Simulation summary

YPtAlO5 in Pbam by DFT (r2SCAN) → unit-cell volume 358.7 Å³, number of formula units Z 4, volume per atom 11.21 Å³
Tl5PaTe5 in C2/m by r2SCAN+rVV10 → unit cell volume (Z = 2) 834.0 Å³
TaAgCu4 in F-43m by r2SCAN-L → unit cell volume 322.7 Å³, number of formula units Z 4
Al3In2P3Sb2 in Cm by DFT (PBE) → unit-cell volume 533.2 Å³, number of formula units Z 2, volume per atom 26.66 Å³